Simulation summary

Substitutional Sb on the Te site in Mg<sub>3</sub>TeO<sub>6</sub> (space group R-3, no. 148) (site 3a at 0 0 0, in the growth that favours it most) was studied in r2SCAN with HSE06 band edges (remark: further charges may be stable), where its midgap formation energy equals 0.59 eV.
Within MS1, CP2OSe2 (space group P212121) (remark: doubtful: it includes the strain energy of another functional's geometry) is found to have a ΔE<sub>f</sub> of 0.49 eV atom⁻¹.